DFT results

Formula, Symmetry, System, Theory, Remark, Surface energy [J/m2]
VW2Si6 (109), "I4/mmm, #139", -, r²SCAN, -, 2.44
Fe2Pd6Cu, Fmmm, "(100) surface, 7.8 Å film", EAM (force field), -, 1.68
AgAlO2, Pna21, (100) surface, r²SCAN, -, 1.28
SiSe (010), "Cmc21, #36", -, r²SCAN, -, 0.04
SnGeO4 (001), "C2/m, #12", 7.4 Å thick, GGA-PBEsol, -, 0.56
KBa4B3N6 (110), "Im-3m, #229", -, r²SCAN, may be polar, 0.94
SrCaYRuO6 (11-1), "Pc, #7", -, r²SCAN, -, 1.21
BaPbTi2O6 (010), "Amm2, #38", -, r²SCAN, -, 1.05
Pd4Ge (100), "Cmmm, #65", 8.0 Å thick, GGA-PBEsol, -, 1.49
SnGeSeS (0001), "R3m, #160", -, r2SCAN+rVV10, -, 0.14
K4BaI6 (130), "Cmcm, #63", -, r2SCAN+rVV10, -, 0.21
BaTiO3 (001), "P21/m, #11", 18.9 Å thick, r2SCAN+rVV10+SOC, doubtful: it includes the strain energy of another functional's geometry, 0.47
rock salt ZrS (100), "Fm-3m, #225", -, r²SCAN, -, 0.23
Zr3Nb2Ge3, P63/mcm, (0001) surface, r²SCAN, -, 1.98
NiGeSb (10-1), "P21/c, #14", spin polarisation off, RPBE, -, 0.57
Ti2PdCu2 (110), "P4/nmm, #129", 6.7 Å thick, GGA-PBEsol, -, 1.90